With r2SCAN+rVV10, we obtain for triclinic C$_{15}$H$_{17}$F$_2$NO (P$\bar{1}$) an a-axis electron effective mass of 1.3 m₀ and an electron effective mass at 11° from the b axis of 27 m₀.
Calculations on schiavinatoite (NbBO$_4$) with DFT (r2SCAN) yield a 1D u$_{rms}$(Nb) at 0 K of 0.028 Å, a 1D u$_{rms}$(B) at 0 K of 0.048 Å and a 1D u$_{rms}$(O) at 0 K of 0.049 Å.
With DD-PBE0, we obtain for rhombohedral CNH$_6$F (R3m) a calculated bandgap energy of 11.34 eV.
With DD-RSH-CAM, we obtain for Se vacancy in Ge4Te3Se (R3m) a (+2/0) thermodynamic transition level above the valence band edge of 0.08 eV and a (+2/0) thermodynamic transition level below the conduction band edge of 0.27 eV.